First-principles data

compound & method & film's extinction coefficient k at 365 nm & film's refractive index n at 365 nm \\
\hline
pyrochlore scandium digermanate & r2SCAN with the gap of HSE06, with independent particles & 0.00 & 2.08 \\